| compound | functional | remark | result |
|---|---|---|---|
| Hf (10-10) grown on CdP2 (100), coincidence cell 2 | r2SCAN+rVV10 | this method failed a lab check: work of separation | work of separation 2.62 J/m² |
| CaGe2O5 (100) grown on Sb2TeSe2 (0001) | r2SCAN+rVV10 | - | work of separation 0.325 J/m²; shortest distance across 2.93 Å; interface dipole 0.363 eV |
| Pm-3m Ti3AlN(110) on P4mm PbTiO3(100) | r2SCAN+rVV10 | this method failed a lab check: work of separation | work of separation 3.49 J/m² |
| CoF2 (100) grown on CdZnTe2 (100) [zincblende (110)] | r2SCAN+rVV10 | - | work of separation 0.592 J/m²; shortest distance across 2.08 Å; interface dipole 0.631 eV |
| ZrGe2 (010) grown on ZrS2 (0001) | r2SCAN+rVV10 | this method failed a lab check: work of separation | work of separation 1.42 J/m² |
| LaRh (010) grown on BaCu4S3 (010) | r2SCAN+rVV10 | this method failed a lab check: work of separation | work of separation 1.06 J/m² |
| RuO2 (110) grown on NdMg2 (100) | r2SCAN+rVV10 | - | work of separation 6.37 J/m²; shortest distance across 1.93 Å; contact potential 1.96 eV |
| Cc Cu2SnS3(010) on Fm-3m PbSe(110) | r2SCAN+rVV10 | - | work of separation 0.60 J/m²; shortest distance across 2.58 Å; interface dipole 0.58 eV |